## In4GaAlN6 (P3)
r2SCAN meta-GGA results
unit cell volume: 167.0 Å³
number of formula units Z: 1

## Nb7C2 (C2/m)
r2SCAN meta-GGA results
cell volume: 560.5 Å³
number of formula units Z: 4
volume per atom: 15.57 Å³